Within r2SCAN, hexagonal ScY$_{5}$ in P-62m is found to have a mean Bader effective charge Q$_{B}$ of Y of 0.21 e and a mean Bader effective charge Q$_{B}$ of Sc of -0.54 e. orthorhombic Ag$_{5}$Au$_{6}$Zn in Cmmm was studied in r2SCAN, where its mean Bader effective charge Q$_{B}$ of Ag equals 0.20 e, its mean Bader effective charge Q$_{B}$ of Au equals -0.27 e and its mean Bader effective charge Q$_{B}$ of Zn equals 0.62 e. rhombohedral IO$_{6}$Pa in R-3 was studied in r2SCAN, where its mean Bader effective charge Q$_{B}$ of Pa equals 3.13 e, its mean Bader effective charge Q$_{B}$ of I equals 3.79 e and its mean Bader effective charge Q$_{B}$ of O equals -1.15 e. monoclinic O$_{10}$P$_{3}$V$_{2}$ in P2$_{1}$/m was studied in r²SCAN+U, where its mean Bader effective charge Q$_{B}$ of V equals 1.85 e, its mean Bader effective charge Q$_{B}$ of P equals 3.90 e and its mean Bader effective charge Q$_{B}$ of O equals -1.54 e.